crystal, symmetry, case, method, remark, result
Ga3P2Sb, No. 119, at a pressure of 6 GPa, PBEsol, -, volume 21.1 Å³ per atom
MgFeF6, No. 2, -, HSE06, -, largest magnitude of the magnetisation integrated over one Fe-centred atomic sphere 3.30 μ_B; largest magnitude of the magnetisation integrated over one F-centred atomic sphere 0.14 μ_B
Al2SiS, No. 122, -, HSE06, -, calculated smallest direct gap 2.14 eV
SrCuGa2Al, No. 119, "(100) slab, thickness t = 4.2 Å", r²SCAN+SOC, -, E_vac − E_F 3.29 eV
Hg2Zn2OF6, Fd-3m, "neutral O interstitial, 44-atom cell, from the pure elements", PBEsol+D3, doubtful: it includes the strain energy of another functional's geometry, ΔE_f 0.84 eV
C9H9N3O2S2, P-1, -, r²SCAN+rVV10 shifted to the HSE06 gap, -, direct absorption edge (α = 1 μm⁻¹) 4.38 eV; calculated absorption onset relative to the band gap 0.08 eV; direct absorption edge (α = 10 μm⁻¹) 4.51 eV; α_dir(589 nm) 0.00 per μm; photovoltaic efficiency limit of a 0.5 μm film from direct optical transitions 0.0 %
CdSe(110) [F-43m] on a Ba5Sb4(201) [Cmce] substrate, -, -, r²SCAN+rVV10, -, interfacial work of separation 1.06 J/m²; shortest interatomic distance across the interface 2.75 Å; dipole potential step across the interface 1.42 eV
RaSb2O6, No. 162, -, HSE06, -, E_form -1.94 eV/atom